{"formula": "CsRbS₄Y₂", "sg": "P-6m2", "xc": "HSE06", "theoretical minimum direct band gap [eV]": 3.922, "hole conductivity effective mass (directional harmonic mean) [mₑ]": 0.776}
{"formula": "LiHfIrGe", "sg": "F-43m", "case": "+4.5% shear strain between [001] and [110]", "xc": "HSE06", "theoretical minimum direct band gap [eV]": 2.051}
{"formula": "Ge₂N₈SiSn₃", "sg": "R3m", "case": "-0.5% [1-100] uniaxial strain", "xc": "HSE06", "theoretical minimum direct band gap [eV]": 2.099, "hole conductivity effective mass (directional harmonic mean) [mₑ]": 0.643, "E(ε) − E(0) [meV/atom]": 0.370, "axial stress under uniaxial loading (tensile positive) [GPa]": -1.969}
{"formula": "As₅P₃", "sg": "P1", "case": "ordered P1 structure with 58% unlike-atom pairs", "xc": "HSE06+D3(BJ)", "theoretical minimum direct band gap [eV]": 0.408}
{"formula": "gallium(III) nitride", "sg": "R3m", "case": "+1.6% isotropic strain within the (0001) plane", "xc": "HSE06", "theoretical minimum direct band gap [eV]": 2.820, "lab value": "unstrained GaN (P63mc): band gap 3.4 eV (bulk)"}
{"formula": "CH₇N₇O₄", "sg": "Pc", "case": "-3% isotropic strain within the (001) plane", "xc": "r2SCAN+D4", "theoretical minimum direct band gap [eV]": 2.499}
{"formula": "HgISbTe", "sg": "Cm", "case": "(010) facet, 4.2 Å thick", "xc": "rVV10", "theoretical minimum direct band gap [eV]": 1.706}
{"formula": "scandia", "sg": "Pbca", "case": "+3.6% isotropic strain within the (100) plane", "xc": "DD-r2SCANH", "theoretical minimum direct band gap [eV]": 6.604, "lab value": "unstrained Sc2O3 (cubic, Ia-3): band gap 6.0 eV"}